We ran HSE06 hybrid DFT on monoclinic ordered Mo0.25W0.75C (Cm) and found that its density of states within about 0.4 eV of the Fermi energy is 0.359 states/eV per atom, its Voigt–Reuss–Hill shear modulus is 100.2 GPa, its VRH-averaged elastic modulus E is 259.1 GPa, its highest zone-center phonon frequency of the computed cell is 703.6 cm^-1, its WC–MoC mixing energy (Cmcm endmembers as reference) is -3.110 meV atom⁻¹ and its Voigt-Reuss-Hill Poisson ratio ν_VRH is 0.293.
When orthorhombic Sc2Se2Te (Immm) (at p = 2 GPa) is calculated with DFT (PBEsol) (remark: doubtful: the gap is so narrow that the bands may be crossed or inverted), the theoretical band gap Eg is 0.14 eV.